Calculated properties

Fr2YBr5 (space group P4/mmm) by r2SCAN+rVV10 -> total spin moment 0.00 μB per formula unit
CaAl2Se2S2 (space group Cccm) by r²SCAN -> net magnetic moment 0.00 μB per formula unit
BaSrRu2O6 (space group Imm2) by HSEsol (remark: another spin order may be lower) -> total magnetic moment per formula unit 4.0 Bohr magnetons
Y2MgSe4 (space group Fd-3m) by HSE06 -> total spin moment per formula unit 0.00 μB